* U2Co3Al in No. 194: DFT (r2SCAN) E above hull 51 meV/atom, cohesive energy 5.00 eV atom⁻¹, DOS at the Fermi level 1.01 per eV per atom, bare Sommerfeld coefficient 14.34 mJ/(mol K²), theoretical density 12.91 g cm⁻³, E_form (SOC) -0.255 eV atom⁻¹ [experiment: density 12.97 g/cm³ (MgZn2 type, X-ray density)]
* Sc2Ni2Cu in No. 127: DFT (r2SCAN) E above hull 68 meV/atom, cohesive energy 4.59 eV atom⁻¹, DOS at the Fermi level 0.68 per eV per atom, bare Sommerfeld coefficient 8.00 mJ/(mol K²), theoretical density 5.86 g cm⁻³